Simulation summary

HSE06 gives rhombohedral BiAlF6 (space group R-3) a volume of the conventional unit cell (hexagonal axes) of 373.8 Å³ and a number of atoms in the cell of 24.

HSE12s gives Ta2V3Re (space group R-3m) a volume of the conventional unit cell (hexagonal axes, 18 atoms) of 271.0 Å³.

PBEsol gives rhombohedral Pb2ScBiO6 (space group R-3) a volume of the conventional unit cell (hexagonal axes, 30 atoms) of 421.0 Å³.

r2SCAN+U predicts that monoclinic Li4Fe7O12 (space group P2_1) has a volume of the conventional unit cell (46 atoms) of 437.0 Å³.

r2SCAN+rVV10 predicts that CuAuSiSe3 (space group Cc) has a volume of the conventional unit cell of 523.2 Å³ and a number of atoms in the cell of 24.

PBEsol predicts that monoclinic C2GeSi5 (space group Cm) has a volume of the conventional unit cell of 241.6 Å³ and a number of formula units Z of 2.

HSE06+D3 predicts that orthorhombic C7BrF4N (space group Pna2_1) has a volume of the conventional unit cell of 758.9 Å³ and a number of formula units Z of 4.

r2SCAN+rVV10 gives MnCl3 (space group R-3c) a volume of the conventional unit cell (hexagonal axes) of 507.1 Å³ and a number of atoms in the cell of 24.